| compound | symmetry | case | method | transition level above valence band (+1/0) [eV] | transition level below conduction band (+1/0) [eV] |
|---|---|---|---|---|---|
| As2CaMg2 | P-3m1, No. 164 | point defect Se_As | HSE06 | 1.88 | 0.03 |